Formula & Space group & Theory & Remark & Net magnetic moment [μB per formula unit] \\
\hline
NdLiGeO$_4$ & Pbcn, No. 60 & HSE06 & 4f moments left out & 0.00 \\
PdNi & R-3m & PBE & - & 1.00 \\
Ca$_2$TlSbTe$_4$ & Cmmm, No. 65 & r2SCAN+rVV10 & - & 0.00 \\
Mg$_4$Te$_3$Se & P$\bar{4}$3m, No. 215 & r2SCAN+rVV10 & - & 0.00 \\
Bi$_4$As$_2$S$_3$ & C2/m, No. 12 & r2SCAN+rVV10 & - & 0.00 \\
Mo3Sb2O14 & P-1 & r2SCAN & - & 0.00 \\
BiTi$_3$ & Cmcm, No. 63 & r2SCAN & - & 0.00 \\
CoSrAs$_2$O$_7$ & P2$_1$/c, No. 14 & r2SCAN+U & - & 0.00 \\
cubic perovskite BiFeO$_3$ & - & vdW-DF & not the ground state & 0.00 \\
CsCl-type RhHo & - & PBE+D3 & 4f moments left out & 0.00 \\
RbPtHg3 & P63/mmc & r2SCAN+rVV10 & - & 0.00 \\
TcRbN$_2$ & I$\bar{4}$2d, No. 122 & r2SCAN+rVV10 & - & 0.00 \\
B$_2$AsP & Pca2$_1$, No. 29 & r2SCAN+rVV10 & - & 0.00 \\
Cr$_2$ScC$_2$ & Fddd, No. 70 & r2SCAN & - & 0.00 \\
MnRu$_2$Nb & Fm$\bar{3}$m, No. 225 & PW91 & other calculations of this phase find no net moment & 4.09 \\
CoMn$_2$Sb & Cmcm, No. 63 & r2SCAN & - & 8.90 \\
CaLa3Te4 & Pm-3m & r2SCAN+rVV10 & - & 0.00 \\
Ag$_2$Cr$_3$P$_2$S$_{10}$ & C2, No. 5 & r2SCAN+rVV10 & the magnetic order is undecided & 2.00 \\
Ni$_8$PtPd & P4/m, No. 83 & PBEsol & another spin order may be lower & 5.91 \\
Sn$_2$CuAs$_3$ & Cc, No. 9 & PBEsol & - & 0.00 \\
Ni$_4$Sr$_8$O$_{15}$ & Pmmm, No. 47 & r2SCAN & the magnetic order is undecided & 2.46 \\
SnKCl$_3$ & P2$_1$2$_1$2$_1$, No. 19 & r2SCAN+rVV10 & - & 0.00 \\
Hf$_2$Te$_3$ & P6$_3$/mmc, No. 194 & r2SCAN+rVV10 & - & 0.00 \\
GeSi$_3$Te$_6$ & R$\bar{3}$m, No. 166 & PBE & - & 0.00 \\
Na₂Pd₂US₄ & C2/m & r2SCAN & - & 0.00 \\
ZnTi$_3$C$_2$ MAX phase & - & r2SCAN & - & 0.00 \\
C12H12Cu2N2O10 & P-1 & r2SCAN+rVV10 & - & 0.00 \\
Am$_3$GaMnS$_7$ & P6$_3$, No. 173 & r2SCAN & - & 18.0 \\
AgLaOS & P4/nmm, No. 129 & r2SCAN & - & 0.00 \\
AlPd$_2$Ce & Pnma, No. 62 & r2SCAN & - & 0.00 \\
VRbCsF$_2$Br$_4$ & I$\bar{4}$m2, No. 119 & HSE06 & another spin order may be lower & 1.00 \\
Cr2TaNbO8 & Amm2 & r2SCAN & - & 0.00 \\